Computed values

trigonal ordered ZrTe0.25Se1.75 (P3m1, #156) was studied in rVV10, where its unit-cell volume equals 322.5 Å³ and its number of atoms in the cell equals 12.

Within BLYP+D3(BJ), rhombohedral ordered In0.8Al0.2P (R3m, #160) is found to have a unit-cell volume (hexagonal axes, 30 atoms) of 747.7 Å³.

orthorhombic RaPb2TeSe2 (Cmcm, #63) was studied in r²SCAN+rVV10, where its unit-cell volume equals 806.2 Å³ and its number of formula units Z equals 4.

Pt2MoTeSe5 (Cm) was studied in WC, where its unit-cell volume equals 379.1 Å³ and its number of atoms in the cell equals 18.

trigonal ScBi3As4 (P3m1, #156) was studied in r²SCAN+rVV10, where its unit-cell volume (80 atoms) equals 2073 Å³.

Within PBEsol, tetragonal TiAu2 (I4/mmm, #139) is found to have a unit-cell volume (6 atoms) of 98.53 Å³ and a volume per atom of 16.42 Å³.

monoclinic Ta5W (C2/m, #12) was studied in PBEsol, where its unit-cell volume equals 207.4 Å³ and its number of atoms in the cell equals 12.

orthorhombic ordered MgS0.2Te0.8 (Imm2, #44) was studied in r2SCAN, where its unit-cell volume equals 622.5 Å³, its number of atoms in the cell equals 20 and its volume per atom equals 31.13 Å³.

tetragonal In4AsS3 (I4/mmm, #139) was studied in r2SCAN, where its unit-cell volume (Z = 2) equals 357.3 Å³.

tetragonal ordered BeS0.5Se0.5 (P-4m2, #115) was studied in r2SCAN, where its unit-cell volume equals 63.26 Å³ and its number of atoms in the cell equals 4.

Ba2CuSe3 (Immm) was studied in HSE06, where its unit-cell volume (Z = 2) equals 363.3 Å³.

trigonal WSn3S2Se6 (P3m1, #156) was studied in rev-vdW-DF2, where its unit-cell volume (12 atoms) equals 279.1 Å³.

Within HSE06, tetragonal Ba2AgCd4Al3 (P-4m2, #115) is found to have a unit-cell volume (Z = 1) of 264.8 Å³.

triclinic (C12H8Cl)Cl (P-1, #2) was studied in HSE06+D3, where its unit-cell volume (44 atoms) equals 473.0 Å³.

Na2CaZrO4 (P1) was studied in r2SCAN, where its unit-cell volume (8 atoms) equals 102.3 Å³.

triclinic Li2W2O7 (lithium ditungstate) (P-1, #2) was studied in r2SCAN, where its unit-cell volume equals 271.9 Å³ and its number of atoms in the cell equals 22.

monoclinic Hf2ZrNbN4 (P2/m, #10) was studied in PBE, where its unit-cell volume equals 92.64 Å³, its number of atoms in the cell equals 8 and its volume per atom equals 11.58 Å³.

Hg2Zn3STe4 (R3m) was studied in r2SCAN, where its unit-cell volume (hexagonal axes, 30 atoms) equals 880.0 Å³ and its volume per atom equals 29.33 Å³.

Within r2SCAN, trigonal Si2GeSn (P3m1, #156) is found to have a unit-cell volume of 96.87 Å³ and a number of formula units Z of 1.

Within r2SCAN, rhombohedral MgHg3S2Te2 (R3m, #160) is found to have a unit-cell volume (hexagonal axes) of 723.7 Å³, a number of formula units Z of 3 and a volume per atom of 30.16 Å³.

Within r2SCAN, rhombohedral Ca2Pd3Ag14 (R-3m, #166) is found to have a unit-cell volume (hexagonal axes) of 1083 Å³ and a number of atoms in the cell of 57.

orthorhombic La4Cu4AsP3 (Imm2, #44) was studied in PBEsol, where its unit-cell volume (24 atoms) equals 472.1 Å³.

Within HSE06+D3, Ge2Sb2Te2S3 (P-3m1) is found to have a unit-cell volume (Z = 1) of 212.2 Å³.

Ti3Ag (P63/mmc) was studied in PBEsol, where its unit-cell volume (8 atoms) equals 132.3 Å³.

Within HSE06, Cd4Te3O11(TeO3) (P-1) is found to have a unit-cell volume (44 atoms) of 599.3 Å³.

orthorhombic Sb2TiScO6 (Pmm2, #25) was studied in PET-OMat-S (machine-learned potential), where its unit-cell volume equals 141.1 Å³ and its number of atoms in the cell equals 10.

Within MACE-MPA-0+D3(BJ) (machine-learned potential), Mg2Ga2S3Te2 (P-3m1) is found to have a unit-cell volume (9 atoms) of 213.8 Å³.

monoclinic Sb3O4F (P21/c, #14) was studied in r²SCAN+rVV10, where its unit-cell volume equals 552.6 Å³ and its number of atoms in the cell equals 32.

Within r²SCAN+U, orthorhombic WMoI2Br4 (Pmma, #51) is found to have a unit-cell volume of 573.9 Å³ and a number of atoms in the cell of 16.

Ruddlesden-Popper strontium orthostannate (I4/mmm, #139) was studied in PBEsol, where its unit-cell volume equals 206.3 Å³ and its number of atoms in the cell equals 14.

Within r2SCAN, Pt3Cd (Pm-3m) is found to have a unit-cell volume of 64.20 Å³ and a number of atoms in the cell of 4.

tetragonal Y5Te (P4/mmm, #123) was studied in r2SCAN, where its unit-cell volume (6 atoms) equals 186.5 Å³.